DFT results

indium aluminum nitride (InAlN₂) in Pna2₁, orthorhombic
functional: r2SCAN
magnetic moment: 0.00 μB per formula unit